PBEsol run on alpha-BeSO₄, (001)-plane biaxial strain: +2.4%, cell clamped out of plane (remark: doubtful) finished: hole mass (harmonic mean over directions) = 6.143 m_e
r2SCAN+U run on tetragonal Rb₄Co₃O₈ [P-4] (remark: the magnetic order is undecided) finished: magnetic moment = 0.0 μB/atom